Task: estimate the r²SCAN result for InAg$_3$Y$_4$ [R$\bar{3}$m, no. 166].
Answer: Drude plasma energy ħΩ_p 3.73 eV, Fermi-surface rms average of v$_F$ 4.22 ×10⁵ m/s, ρ$_0$ × λ 16.1 ×10⁻¹⁶ Ω m², lowest free-carrier plasma energy 3.71 eV, largest intraband plasma frequency 3.76 eV and product of bulk resistivity and mean free path (ρ$_{0λ}$) along the optimal axis 16.0 ×10⁻¹⁶ Ω m²

Q: What does r²SCAN give for PtPd$_6$Ba$_2$Ge [C2/m, no. 12]?
A: The Drude plasma energy ħΩ_p is 2.50 eV, the Fermi-surface rms average of v$_F$ is 4.26 ×10⁵ m/s, the ρ$_0$ × λ is 35.9 ×10⁻¹⁶ Ω m², the lowest free-carrier plasma energy is 2.07 eV, the largest intraband plasma frequency is 2.74 eV and the product of bulk resistivity and mean free path (ρ$_{0λ}$) along the optimal axis is 29.4 ×10⁻¹⁶ Ω m².

Task: estimate the r²SCAN result for Mg$_2$ScCSb [P4/mmm, no. 123].
Answer: Drude plasma energy ħΩ_p 2.17 eV, Fermi-surface rms average of v$_F$ 5.70 ×10⁵ m/s, ρ$_0$ × λ 61.7 ×10⁻¹⁶ Ω m², lowest free-carrier plasma energy 1.73 eV, largest intraband plasma frequency 2.36 eV and product of bulk resistivity and mean free path (ρ$_{0λ}$) along the optimal axis 53.2 ×10⁻¹⁶ Ω m²

Q: What does r²SCAN give for Ru$_2$Hf$_3$Mg [P4/mmm, no. 123]?
A: The Drude plasma energy ħΩ_p is 2.46 eV, the Fermi-surface rms average of v$_F$ is 4.43 ×10⁵ m/s and the ρ$_0$ × λ is 40.7 ×10⁻¹⁶ Ω m².